Calculated properties

Nd3N2 (space group P-3m1)
functional: r2SCAN meta-GGA
ρ: 7.11 g/cc
decomposition energy (negative if stable): 10 meV/atom
electronic DOS g(E_F): 0.44 per eV per atom

Ir3Mn2Ti (space group Cmmm)
functional: r2SCAN meta-GGA
NN Ti–Ir separation: 2.62 Å
NN Mn–Ir separation: 2.65 Å

YCeTe6 (space group Amm2)
functional: r²SCAN+rVV10
electron occupation of the 5p subshell per tellurium atom: 4.2
mean energy of the filled tellurium 5p states measured from the Fermi level: -2.78 eV

hexagonal CdSe(10-10)/hexagonal CdS(10-10)
functional: r²SCAN+rVV10 with HSE06 band edges
valence band offset (film relative to the substrate): 0.62 eV
conduction band offset (film relative to the substrate): -0.11 eV

Pt2LaB (space group P6_222), (10-10) face
functional: r2SCAN meta-GGA
surface energy: 1.39 J/m²

MnCa2Se3 (space group Cmcm), FM spin arrangement
functional: BLYP
total magnetic moment per atom: 0.83 μB/atom

Hf2Sc2O5Se2 (space group I4/mmm)
functional: r²SCAN+D3(BJ)
lowest ω_opt(Γ) (< 0 if imaginary): 50.65 cm⁻¹
orientationally averaged electronic relative permittivity ε_r,∞: 6.489
long-wavelength index of refraction (isotropic average): 2.547

Nb3Sc2Si4 (space group P2_1/c)
functional: r2SCAN meta-GGA
E_form: -0.87 eV per atom

1L-HfSSe/1L-MoTe2
functional: r²SCAN+rVV10 with HSE06 band edges
remark: this method failed a lab check: barrier for holes
valence band offset (bottom layer relative to the top layer): 1.03 eV

SnFeMgLaO6 (space group Pc)
functional: r²SCAN+U and HSE06
frequency of the strongest IR mode: 228 cm⁻¹
intensity of the strongest infrared line: 710 km/mol
IR intensity summed over all modes: 9185 km/mol
highest infrared-active longitudinal optical mode frequency: 733 cm⁻¹

K2NaYI6 (space group R3), S substituting for I (site 2 of 2), 1 in 18
functional: r2SCAN meta-GGA
total magnetization of the cell: 1 μB
largest atomic spin magnetic moment: 0.635 μB

w-AlN, Si_Al-C_N pair
functional: r2SCAN meta-GGA
(+2/+1) defect level above the top of the valence band: -0.39 eV
(+1/0) defect level above the top of the valence band: 0.49 eV